Calculated properties

crystal	space group	system	functional	remark	result
CaAg2Au4Al	R-3m	-	DFT (r2SCAN)	-	EFG Vzz (Al) -1.85 ×10²¹ V/m²; Al-site field-gradient asymmetry parameter 0.00; size of the Al NMR quadrupolar coupling CQ 6.55 MHz; highest NQR transition frequency for Al 1.96 MHz
ordered Sr0.25Ca0.75F2	Pm-3m	-	hybrid DFT (HSE06)	-	computed direct band gap 9.23 eV; computed E_gap with SO coupling 9.23 eV
Sc4BCl6	Pbam	at 600 K	DFT (r2SCAN)	-	median speed of the phonons responsible for heat conduction along the easiest heat-flow direction 2.3 km/s; median lifetime of heat-carrying phonons along the direction of highest thermal conductivity 3.6 ps
Co2MnSi(110)/Bi2SiO5(110)	-	-	r²SCAN+rVV10	-	shortest distance across the interface 1.91 angstrom; interfacial dipole energy 1.34 eV
K2HgSiTe4	I-42m	+0.75% uniaxial strain along [001]	PBE0	-	computed lowest direct bandgap 2.359 eV; strain energy Es 0.205 meV atom⁻¹; tension-positive uniaxial stress 0.382 GPa
WMoS8	Pc	(010) surface	r²SCAN+D4	-	specific surface energy 0.84 J/m2
Sr2Ta2O7(010)/SrTiO3(110)	-	-	r²SCAN+rVV10	-	work of separation per unit area 1.08 J/m2; shortest distance across the interface 2.39 angstrom; interfacial dipole energy -0.313 eV
Mn2N	P42/mnm	-	DFT (r2SCAN)	-	CIELAB lightness 74; a* value 1; CIE b* 4; CIELAB chroma 5
Mn2FeGe	F-43m	-	DFT (r2SCAN)	-	electronic density of states near the Fermi level (within about 0.2 eV) 0.592 states/eV per atom; mean Fermi speed 3.567 10⁵ m/s; spin polarization near the Fermi level 6.56 %; highest spin magnetic moment among all atomic sites 3.405 μ_B
TiNb14Sn	P4/mmm	-	DFT (r2SCAN)	-	Ti 3d orbital occupancy per atom 2.7; occupied Ti 3d band center relative to the Fermi level -1.22 eV; Nb 4d orbital occupancy per atom 4.3; occupied Nb 4d band center relative to the Fermi level -1.72 eV; Sn 5s orbital occupancy per atom 1.2; occupied Sn 5s band center relative to the Fermi level -8.52 eV
ZrWAl	R-3m	-	DFT (r2SCAN)	-	average QTAIM atomic volume of Zr 15.6 Å^3; average QTAIM atomic volume of W 24.3 Å^3; average QTAIM atomic volume of Al 14.8 Å^3
B27 titanium monosilicide	-	(210) surface plane, Si-terminated, with Ti beneath	DFT (r2SCAN)	-	specific surface energy 1.59 J/m2
Tl3CuO2	Pnnm	-	r²SCAN+rVV10	-	formation energy relative to the convex hull 104 meV atom⁻¹; atomisation energy per atom 3.36 eV/atom; ρ_calc 9.16 g/cc; ΔEf with SOC -0.484 eV/atom
Mg7Ag2In	P3m1	-	DFT (r2SCAN)	-	CIELAB lightness 89; a* value -2; CIE b* -3; CIELAB chroma 4
Ge4Si5C3	Cm	at 4 GPa	DFT (LDA)	-	electronic density of states near the Fermi level (within about 0.4 eV) 0.298 states/eV per atom
NaSr2IO6	P2_1/c	-	DFT (r2SCAN)	-	cell volume per atom 13.6 A^3/atom
YbZnPb	P6_3mc	-	DFT (r2SCAN)	-	free-carrier plasma frequency 2.28 eV; root mean square (RMS) electron velocity on the Fermi surface 4.48 ×10⁵ m/s; product of electrical resistivity ρ and carrier mean free path λ 45.3 ×10⁻¹⁶ Ω m²; minimum plasma frequency 1.49 eV; maximum plasma frequency 2.59 eV; ρ × λ (best axis) 36.5 ×10⁻¹⁶ Ω m²
fcc scandium trihydride	-	conduction electrons	r²SCAN + spin-orbit coupling	The undoped crystal's own electrons and holes change the coefficient by 10 μV/K or more up to 10²¹ per cm³ at 300 K, up to 10²¹ at 600 K and up to 10²¹ at 900 K, and the second set's often at heavier doping and lower temperature too. Those values hang on the overlap, and on giving electrons and holes the same relaxation time. r2SCAN can close a real gap. HSE06 gives these bands no gap	Seebeck coefficient (1e+18 cm⁻³ doping, 900 K) -8 μV K⁻¹; Seebeck coefficient (1e+19 cm⁻³ doping, 900 K) -8 μV K⁻¹; Seebeck coefficient (1e+20 cm⁻³ doping, 900 K) -9 μV K⁻¹; Seebeck coefficient (1e+21 cm⁻³ doping, 900 K) -21 μV K⁻¹
Na3BI6	C2/m	-	diffusion Monte Carlo on cohesion (with LDA's fixed nodes, against r²SCAN)	-	ΔE_coh (DMC − DFT) 0.02 eV/atom
amorphous Ta–Si–Nb–O (15.6 at.% Ta, 9.9 at.% Si, 4.5 at.% Nb and 70 at.% O)	-	-	r²SCAN+rVV10	a learned potential made the glass; this method failed its lab check; its conductivities tend to be low	Allen-Feldman thermal conductivity at 100 K 0.339 W/m·K; Allen-Feldman thermal conductivity at 150 K 0.449 W/m·K; Allen-Feldman thermal conductivity at 200 K 0.527 W/m·K; Allen-Feldman thermal conductivity at 250 K 0.585 W/m·K; Allen-Feldman thermal conductivity at 400 K 0.692 W/m·K; Allen-Feldman thermal conductivity at 500 K 0.731 W/m·K
9R-barium ruthenate	R-3m	Bi atom occupying a Ba lattice site (BiBa) (site 2 of 2), 1 in 6	vdW-DF2	-	electronic density of states near the Fermi level (within about 0.4 eV) 0.562 states/eV per atom
CH5N5O6PbS	P-1	-	r²SCAN+rVV10	-	average QTAIM atomic volume of Pb 23.6 Å^3; average QTAIM atomic volume of C 6.7 Å^3; average QTAIM atomic volume of N 10.1 Å^3; average QTAIM atomic volume of H 2.9 Å^3; average QTAIM atomic volume of S 30.3 Å^3; average QTAIM atomic volume of O 14.9 Å^3
Cd2HgS2Se	Cmc2_1	Al atom occupying a Hg lattice site (AlHg), 1 in 6	optB86b-vdW	doubtful: it includes the strain energy of another functional's geometry	substitution energy -1.39 eV
ordered BiBr2I0.5Cl0.5	Cm	-	rVV10	without LO-TO splitting	top zone-centre optical mode 194 cm^-1